{"formula": "ordered Hf0.5Zr0.5CuGa", "sg": "#187", "case": "P-6m2 configuration, 50% heteroatomic pairs", "xc": "r2SCAN meta-GGA", "mean atomic volume [Å^3/atom]": 16.2}
{"formula": "Ir3WO8", "sg": "#71", "xc": "HSE12", "mean atomic volume [Å^3/atom]": 10.7}
{"formula": "Sr2TiSnO6", "sg": "#87", "xc": "HSE06 hybrid DFT", "mean atomic volume [Å^3/atom]": 12.5}
{"formula": "IrPdSi2", "sg": "#26", "xc": "r2SCAN meta-GGA", "mean atomic volume [Å^3/atom]": 14.5}
{"formula": "Ca16Si3Sb2Te7", "sg": "#1", "xc": "r²SCAN+rVV10", "mean atomic volume [Å^3/atom]": 29.1}
{"formula": "Ga2AsSb", "sg": "R3m", "case": "+1% biaxial strain in the (10-10) plane", "xc": "MACE-MPA-0 (machine-learned potential)", "mean atomic volume [Å^3/atom]": 27.1}
{"formula": "Hf0.5V0.5B2", "sg": "#191", "case": "random mixed crystal", "xc": "r2SCAN meta-GGA", "mean atomic volume [Å^3/atom]": 8.9}
{"formula": "Mg0.877Sn0.123O", "sg": "Fm-3m", "case": "random alloy", "xc": "r2SCAN meta-GGA", "remark": "The cell didn't keep the structure that is given, since its atoms moved up to 1.1 Å from their sites and it was strained by 7%, so its values are those of a distorted form", "mean atomic volume [Å^3/atom]": 10.5}
{"formula": "Mo2FeCoIr4", "sg": "#47", "case": "1/1 SL", "xc": "DFT (PBEsol)", "mean atomic volume [Å^3/atom]": 13.3}
{"formula": "Ba3Mg3Sb2AsH3", "sg": "#146", "xc": "PET-MAD-S 1.6 (machine-learned potential)", "mean atomic volume [Å^3/atom]": 24.8}
{"formula": "Cs2RbK3At6", "sg": "#8", "xc": "PET-MAD-S 1.6 (machine-learned potential)", "mean atomic volume [Å^3/atom]": 55.5}
{"formula": "BaSrYWO6", "sg": "#2", "xc": "r2SCAN meta-GGA", "mean atomic volume [Å^3/atom]": 14.4}
{"formula": "RbAg2AuS2", "sg": "#15", "xc": "r2SCAN meta-GGA", "mean atomic volume [Å^3/atom]": 28.4}
{"formula": "Si7C", "sg": "#115", "case": "-2.4% equibiaxial strain in (110)", "xc": "DFT (PBEsol)", "mean atomic volume [Å^3/atom]": 16.8}
{"formula": "LaRhZn", "sg": "#62", "xc": "r²SCAN+rVV10", "mean atomic volume [Å^3/atom]": 20.2}
{"formula": "BaPt2CuAgAu", "sg": "#28", "case": "2/2 SL", "xc": "r²SCAN+rVV10", "mean atomic volume [Å^3/atom]": 19.6}